[r2SCAN] tetragonal BaAuZn2Ge (I4mm, No. 107): Tc using a Morel–Anderson pseudopotential μ* of 0.10 = 0.88 K, Tc using a Morel–Anderson pseudopotential μ* of 0.16 = 0.22 K
[r2SCAN] tetragonal LaIrP (I4_1md, No. 109): Tc using a Morel–Anderson pseudopotential μ* of 0.10 = 6.8 K, Tc using a Morel–Anderson pseudopotential μ* of 0.16 = 4.1 K
[PBEsol + SOC] cubic Li2IrIn (F-43m, No. 216): Tc using a Morel–Anderson pseudopotential μ* of 0.10 = 0.00 K, Tc using a Morel–Anderson pseudopotential μ* of 0.16 = 0.00 K
[r2SCAN] fluorite-type AuGa2: Tc using a Morel–Anderson pseudopotential μ* of 0.10 = 1.7 K, Tc using a Morel–Anderson pseudopotential μ* of 0.16 = 0.66 K
[r2SCAN] B1 NbC: Tc using a Morel–Anderson pseudopotential μ* of 0.10 = 20 K, Tc using a Morel–Anderson pseudopotential μ* of 0.16 = 13 K
[r2SCAN] rhombohedral Sc2SiTe (R-3m, No. 166): Tc using a Morel–Anderson pseudopotential μ* of 0.10 = 0.00 K, Tc using a Morel–Anderson pseudopotential μ* of 0.16 = 0.00 K
[PBEsol + SOC] orthorhombic CaMg2Au (Cmcm, No. 63): Tc using a Morel–Anderson pseudopotential μ* of 0.10 = 0.00 K, Tc using a Morel–Anderson pseudopotential μ* of 0.16 = 0.00 K
[r2SCAN] trigonal Sc2PtAuGe2 (P3m1, No. 156): Tc using a Morel–Anderson pseudopotential μ* of 0.10 = 0.00 K, Tc using a Morel–Anderson pseudopotential μ* of 0.16 = 0.00 K
[PBEsol] eta′-Cu6Sn5: Tc using a Morel–Anderson pseudopotential μ* of 0.10 = 0.12 K, Tc using a Morel–Anderson pseudopotential μ* of 0.16 = 0.00 K
[r2SCAN] tetragonal TiNb2B2 (P4/mbm, No. 127): Tc using a Morel–Anderson pseudopotential μ* of 0.10 = 1.5 K, Tc using a Morel–Anderson pseudopotential μ* of 0.16 = 0.24 K
[PBEsol + SOC] L1₁-ordered PtCu: Tc using a Morel–Anderson pseudopotential μ* of 0.10 = 0.00 K, Tc using a Morel–Anderson pseudopotential μ* of 0.16 = 0.00 K